Simulation summary

- NbWMo14 (P4/mmm): r²SCAN V/N 15.8 Å³/atom
- ordered Hf₀.₅Zr₀.₅Br₄ (P2): rVV10 (remark: doubtful) hole eff. mass (directional harmonic avg.) 1.096 m_0
- RhCoTi₂ (P4/mmm): r²SCAN D(EF) 0.75 per eV per atom
- wurtzite boron monophosphide, antisite boron on the phosphorus sublattice (B_P), in the growth environment that most promotes this defect: r2SCAN with HSE06 band edges (remark: further charges may be stable) formation energy at the VBM for charge state -1 3.26 eV, formation energy at the VBM for charge state -2 4.31 eV
- AlMg₁₄CuO₁₆ (P4/mmm), calculated at 600 K: r²SCAN median mean free path of heat-carrying phonons 12 nm, median group velocity vg of the heat carriers 5.2 km s⁻¹, median lifetime of the phonons responsible for heat conduction 3.4 ps
- SnCuOS (P4/nmm): HSE theoretical band gap with SOC 0.00 eV
- Ca2Ni3PdSn4 (P-4m2): r²SCAN electronic density of states N(EF) with SO coupling 0.50 per eV per atom
- AgPdZrHf (P4mm): r²SCAN Hf-5d N(EF) per eV per Hf atom 0.57, Zr-4d N(EF) per eV per Zr atom 0.69, Pd-4d N(EF) per eV per Pd atom 0.091, Ag-4d N(EF) per eV per Ag atom 0.026